DFT results

With r²SCAN+U, we obtain for CsK2CeI6 (R3) an energy separation to the next valence band of the same spin of 0.64 eV and a depth of the opposite-spin valence-band top below the VBM of 0.65 eV.